First-principles data

monoclinic HfO2 (P21/c), F on O's site next to Ti on Hf's site
functional: r2SCAN
complex binding energy ((F_O-Ti_Hf)^• from F_O^• + Ti_Hf^×, energy released on pairing): 0.12 eV
complex binding energy ((F_O-Ti_Hf)^× from F_O^• + Ti_Hf′, energy released on pairing): 0.54 eV
complex binding energy ((F_O-Ti_Hf)′ from F_O^• + Ti_Hf′′, energy released on pairing): 0.87 eV

ordered Hf0.5Zr0.5O2 (Pc), La replacing Hf neighboring La replacing Zr, an ordered alloy
functional: r2SCAN
remark: the host may rearrange around La_Hf–La_Zr(+2); the host may rearrange around La_Hf(+1); the host may rearrange around La_Zr(+1)
complex binding energy ((La_Hf-La_Zr)^•• from La_Hf^• + La_Zr^•, energy released on pairing): 0.36 eV